Computed values

Sc2S (I4/mmm)
functional: optB86b-vdW
unit cell volume (12 atoms): 207.6 Å³

Cu5S3Se2 (No. 160)
functional: LDA
unit cell volume (hexagonal axes): 534.0 Å³
number of formula units Z: 3
volume per atom: 17.80 Å³

Co2KSbAs (No. 107)
functional: LDA
unit cell volume: 195.9 Å³
number of atoms in the cell: 10

Ag3CuBa2O4 (No. 12)
functional: PBEsol
unit cell volume: 350.3 Å³
number of formula units Z: 2
volume per atom: 17.51 Å³

diiron trioxide (No. 167)
functional: PBE
unit cell volume (hexagonal axes): 264.1 Å³
number of atoms in the cell: 30

RhNiMnTa (No. 119)
functional: PET-OMat-S (machine-learned potential)
unit cell volume: 111.5 Å³
number of formula units Z: 2

Pd5Mg (No. 189)
functional: SevenNet-0 (machine-learned potential)
unit cell volume: 94.03 Å³
number of atoms in the cell: 6

PaBaPN4 (No. 11)
functional: r2SCAN
unit cell volume: 217.6 Å³
number of formula units Z: 2

CoAl (No. 166)
functional: PBEsol
unit cell volume (hexagonal axes): 72.14 Å³
number of formula units Z: 3

lithium orthothiogermanate (No. 82)
functional: r2SCAN
unit cell volume: 363.4 Å³
number of formula units Z: 2
volume per atom: 20.19 Å³

vacancy-ordered double perovskite dicesium tin hexaiodide
functional: PBE+D3(BJ)
unit cell volume (36 atoms): 1602 Å³

NbWZrC3 (No. 156)
functional: PET-OMAD-S (machine-learned potential)
unit cell volume (Z = 1): 67.32 Å³
volume per atom: 11.22 Å³

C2H12B2N2 (P21/c)
functional: r2SCAN+rVV10
unit cell volume: 256.5 Å³
number of atoms in the cell: 36

perovskite calcium ruthenium trioxide
functional: r2SCAN
unit cell volume: 226.6 Å³
number of atoms in the cell: 20

MnMo2V6 (No. 12)
functional: r2SCAN+rVV10
unit cell volume: 238.8 Å³
number of formula units Z: 2

MoTiSeTe3 (No. 12)
functional: rVV10
unit cell volume (Z = 4): 616.0 Å³

Pd4La11Ge6 (No. 12)
functional: r2SCAN
unit cell volume: 1166 Å³
number of atoms in the cell: 42

Pb3Sn (No. 59)
functional: PBEsol
unit cell volume: 316.8 Å³
number of atoms in the cell: 8
volume per atom: 39.60 Å³

CrAlFeO4 (No. 91)
functional: r2SCAN
unit cell volume: 277.8 Å³
number of formula units Z: 4

YSi2 (P6/mmm)
functional: revTPSS
unit cell volume (3 atoms): 56.10 Å³

Cd4HgSSe4 (Cm)
functional: PBEsol
unit cell volume: 553.7 Å³
number of atoms in the cell: 20
volume per atom: 27.68 Å³

ordered Sc3Cu2Al0.5In0.5 (No. 47)
functional: r2SCAN
unit cell volume: 220.2 Å³
number of atoms in the cell: 12
volume per atom: 18.35 Å³

Mg4Ti4B6O5 (P-3m1)
functional: PBE
unit cell volume: 175.0 Å³
number of atoms in the cell: 19

PdAgF4 (No. 12)
functional: r2SCAN
unit cell volume (Z = 2): 177.0 Å³
volume per atom: 14.75 Å³

tantalum diphosphide (No. 2)
functional: PBEsol
unit cell volume (6 atoms): 93.34 Å³

LaSb2O4Br (No. 123)
functional: LDA
unit cell volume: 131.1 Å³
number of formula units Z: 1

BiSbSeSTe (No. 8)
functional: PET-MAD-S 1.6+D3(BJ) (machine-learned potential)
unit cell volume (10 atoms): 286.9 Å³
volume per atom: 28.69 Å³

InZn3Y4 (No. 229)
functional: r2SCAN
unit cell volume (16 atoms): 380.5 Å³

Cu4Rh (No. 87)
functional: PBEsol
unit cell volume: 118.4 Å³
number of formula units Z: 2

TaZrHfS6 (No. 156)
functional: r2SCAN+D3(BJ)
unit cell volume: 192.1 Å³
number of formula units Z: 1
volume per atom: 21.35 Å³

La4Sr3O9 (No. 146)
functional: HSE06
unit cell volume (hexagonal axes): 888.5 Å³
number of formula units Z: 3

niobium diphosphide (No. 12)
functional: LDA
unit cell volume (12 atoms): 184.6 Å³